compound	symmetry	case	functional	result	experiment
K3Ca2La3S8	R-3m	element: Ca	r2SCAN, harmonic, at constant volume	Cv (r2SCAN, harmonic, T = 298 K) 378 J/(mol K)	-
zinc-blende RuC	-	-	PBEsol, quasi-harmonic to first order, at constant pressure	heat capacity at constant pressure at 300 K by PBEsol 36.4 J/(mol K)	-
LiThGeH	#187	temperature: 300	self-consistent phonons (a learned potential corrected by r2SCAN, on DFT's structure as the potential relaxed it when warm)	vibrational contribution to the free energy at 300 K by SCPH with an interatomic potential corrected to the r2SCAN level 34.9 meV/atom; vibrational entropy at 300 K from SCPH with an r2SCAN-corrected machine-learning potential 92.8 J/(mol K); lowest temperature of dynamical stability from SCPH with an r2SCAN-corrected MLIP 0.0 K	-
Gd2Ir5Be2Sn	#127	-	PBEsol, quasi-harmonic to first order, at constant pressure	heat capacity at constant pressure at 300 K by PBEsol 231 J/(mol K)	-
beta-brass (CuZn)	Pm-3m	-	PBEsol	mean coefficient of linear thermal expansion at T = 300 K 17.80 ×10⁻⁶ K⁻¹; Gruneisen gamma at 300 K 2.313; constant-pressure heat capacity (Cp) at 300 K 49.60 J/(mol K); entropy at 298.15 K 72.20 J/(mol K)	heat capacity = 49.2 J/(mol K) (298 K)
SnGeRu2Se2	#6	element: Sn	a learned potential, harmonic, on a structure that the potential relaxed and DFT didn't	first phononic band gap edge ratio from a machine-learned interatomic potential (upper/lower, 1 when there is no gap) 1; zero-point vibrational energy (ZPVE) from a machine-learning interatomic potential 35.5 meV/atom; vibrational entropy at 298 K by a learned potential 178.8 J/(mol K); centroid of the Sn partial VDOS from a machine-learned force field (MLFF) 153 cm^-1; MLIP-predicted per-axis RMS thermal displacement of Sn atoms at 298 K 0.067 Å	-
NaDyPb2	#123	-	PBEsol, quasi-harmonic to first order, at constant pressure, with the electrons' part, if any	heat capacity at constant pressure at 300 K by PBEsol 103.6 J/(mol K)	-
CuAu-ordered GaAlAs2	-	-	PET-OMAD-S (machine-learned potential)	lowest ω_opt(Γ) (< 0 if imaginary) 78.61 cm^-1; mean coefficient of linear thermal expansion at T = 300 K 4.869 ×10⁻⁶ K⁻¹; Gruneisen gamma at 300 K 0.576; constant-pressure heat capacity (Cp) at 300 K 91.28 J/(mol K); entropy at 298.15 K 124.56 J/(mol K)	-
Mn7O8	#225	-	a learned potential, harmonic, at constant volume, on a structure that the potential relaxed and DFT didn't	harmonic vibrational heat capacity at T = 298 K using a machine-learning force field (MLFF) 303 J/(mol K)	-
K3Au4	#166	-	a learned potential, harmonic, at constant volume, on a structure that the potential relaxed and DFT didn't	harmonic vibrational heat capacity at T = 298 K using a machine-learning force field (MLFF) 170.8 J/(mol K)	-
AlBN2	#8	-	PBEsol	mean coefficient of linear thermal expansion at T = 300 K 3.413 ×10⁻⁶ K⁻¹; Gruneisen gamma at 300 K 1.007; constant-pressure heat capacity (Cp) at 300 K 52.16 J/(mol K); entropy at 298.15 K 31.004 J/(mol K)	-
ZrPd2	#139	-	PBEsol	entropy at 298.15 K 115.77 J/(mol K)	-
NaCl-type YTe	-	-	r2SCAN+rVV10, harmonic, at constant volume	Cv (r2SCAN, harmonic, T = 298 K) 48.6 J/(mol K)	-
HfOsH3	#63	element: H	PET-OMat, harmonic (on a structure that the potential relaxed and DFT didn't)	first phononic band gap edge ratio from a machine-learned interatomic potential (upper/lower, 1 when there is no gap) 3.53; zero-point vibrational energy (ZPVE) from a machine-learning interatomic potential 129.5 meV/atom; vibrational entropy at 298 K by a learned potential 87.0 J/(mol K); harmonic vibrational heat capacity at T = 298 K using a machine-learning force field (MLFF) 65.5 J/(mol K); centroid of the H partial VDOS from a machine-learned force field (MLFF) 1081 cm^-1; MLIP-predicted per-axis RMS thermal displacement of H atoms at 298 K 0.142 Å	-
Ga2AlSb3	#156	-	PET-OMAD-S (machine-learned potential)	lowest ω_opt(Γ) (< 0 if imaginary) 40.67 cm^-1; mean coefficient of linear thermal expansion at T = 300 K 5.969 ×10⁻⁶ K⁻¹; α⊥c(300 K) 6.468 ×10⁻⁶ K⁻¹; αc at 300 K 4.973 ×10⁻⁶ K⁻¹; Gruneisen gamma at 300 K 0.638; constant-pressure heat capacity (Cp) at 300 K 141.36 J/(mol K)	-
ZnCdTe2	#115	-	LDA	mean coefficient of linear thermal expansion at T = 300 K 6.343 ×10⁻⁶ K⁻¹; Gruneisen gamma at 300 K 0.717; constant-pressure heat capacity (Cp) at 300 K 97.00 J/(mol K); entropy at 298.15 K 173.44 J/(mol K)	-